Ge3PdSc2 (Cm)
functional: r²SCAN
mean Bader basin volume (Sc): 11.7 Å³
mean Bader basin volume (Pd): 21.1 Å³
mean Bader basin volume (Ge): 20.9 Å³

RbS3SnTl (Cmcm)
functional: r²SCAN+rVV10
mean Bader basin volume (Rb): 27.3 Å³
mean Bader basin volume (Tl): 28.3 Å³
mean Bader basin volume (Sn): 18.6 Å³
mean Bader basin volume (S): 32.4 Å³

Ba2CrS3 (Pnma)
functional: r²SCAN+rVV10
mean Bader basin volume (Ba): 26.7 Å³
mean Bader basin volume (Cr): 13.6 Å³
mean Bader basin volume (S): 31.1 Å³

HfNi4Si4Zr2 (Immm)
functional: r²SCAN
mean Bader basin volume (Hf): 14.1 Å³
mean Bader basin volume (Zr): 12.8 Å³
mean Bader basin volume (Ni): 12.9 Å³
mean Bader basin volume (Si): 15.8 Å³

Ag2Co2GeO6 (C2/m)
functional: r²SCAN+U
mean Bader basin volume (Ag): 18.0 Å³
mean Bader basin volume (Co): 7.1 Å³
mean Bader basin volume (Ge): 6.2 Å³
mean Bader basin volume (O): 11.0 Å³

La4SBr5 (C2/m)
functional: r²SCAN+rVV10
mean Bader basin volume (La): 24.4 Å³
mean Bader basin volume (S): 26.6 Å³
mean Bader basin volume (Br): 37.5 Å³

FeNiRhTa (Pmmm)
functional: r²SCAN
mean Bader basin volume (Ta): 12.8 Å³
mean Bader basin volume (Fe): 11.5 Å³
mean Bader basin volume (Ni): 12.2 Å³
mean Bader basin volume (Rh): 16.3 Å³

Ir3Ru5 (Cmmm)
functional: r²SCAN
mean Bader basin volume (Ru): 13.0 Å³
mean Bader basin volume (Ir): 15.1 Å³

Na5ICl4 (I4/m)
functional: r²SCAN+rVV10
mean Bader basin volume (Na): 9.4 Å³
mean Bader basin volume (I): 48.3 Å³
mean Bader basin volume (Cl): 36.1 Å³

AsCs4H5O16Se3 (P21)
functional: r²SCAN
mean Bader basin volume (Cs): 36.7 Å³
mean Bader basin volume (H): 1.4 Å³
mean Bader basin volume (As): 8.3 Å³
mean Bader basin volume (Se): 8.9 Å³
mean Bader basin volume (O): 18.7 Å³

Sr2GdTaO6 (strontium gadolinium tantalate) (C2/m)
functional: r²SCAN
mean Bader basin volume (Sr): 17.0 Å³
mean Bader basin volume (Gd): 14.1 Å³
mean Bader basin volume (Ta): 8.9 Å³
mean Bader basin volume (O): 14.5 Å³

AlGaY4Zn2 (R-3m)
functional: r²SCAN
mean Bader basin volume (Y): 17.6 Å³
mean Bader basin volume (Zn): 25.8 Å³
mean Bader basin volume (Ga): 30.9 Å³
mean Bader basin volume (Al): 30.2 Å³